Simulation summary

- monoclinic As2STe2 (C2/m), (4 0 -1) slab: r2SCAN+rVV10 surface energy 0.26 J/m²
- Th3P4-type La3Se4, (3 2 1) slab: r2SCAN meta-GGA surface energy 0.65 J/m²
- CsCl-type RuV, (1 1 0) slab, RuV-terminated, with RuV beneath: r2SCAN meta-GGA surface energy 2.61 J/m²
- cubic Ni4PtZr (F-43m), (2 1 0) slab: r2SCAN meta-GGA surface energy 2.50 J/m²
- MgHgCd2Te4 (I-42m), (001) surface: r2SCAN+rVV10 surface energy 0.45 J/m²
- tetragonal In3Mg2Zr (P4/mmm), (1 1 0) slab: r2SCAN meta-GGA surface energy 0.84 J/m²
- NdBO3 (Pnma), (102) surface: r2SCAN meta-GGA surface energy 0.95 J/m²
- monoclinic Nb3Rh7 (C2/m), (1 0 0) slab, 6.9 Å film: DFT (PBEsol) surface energy 2.65 J/m²
- monoclinic CaFeNbO6Sr (Cc), (1 1 2) slab: r2SCAN meta-GGA surface energy 1.18 J/m²
- rock-salt PbTe (Fm-3m), (111) surface, ending in half a plane of Pb over Te: r2SCAN+rVV10 surface energy 0.48 J/m²
- hexagonal C6CoN6Y (P63/mmc), (11-20) slab, no spin: DFT-LDA surface energy 0.79 J/m²
- hexagonal Co3Rh (P63/mmc), (0001) slab, 4.1 Å film: r2SCAN meta-GGA surface energy 2.10 J/m²
- hexagonal P3Sc7 (P63mc), (30-31) slab: r2SCAN+rVV10 surface energy 1.55 J/m²
- tetragonal AgGaTe3Zn (I-42d), (1 1 0) slab: r2SCAN meta-GGA surface energy 0.28 J/m²
- orthorhombic GeN2Sr2 (Cmce), (0 0 1) slab, Ge-terminated, with SrN beneath: r2SCAN meta-GGA surface energy 0.70 J/m²
- orthorhombic AlCu4Y (Cmmm), (2 2 1) slab: r2SCAN meta-GGA surface energy 1.62 J/m²